First-principles data

Task: estimate the PET-MAD-S 1.6+D3(BJ) (machine-learned potential) result for trigonal Al2Zn2S2Se3 [No. 164].
Answer: cell volume V 187.9 Å³ and number of atoms in the cell 9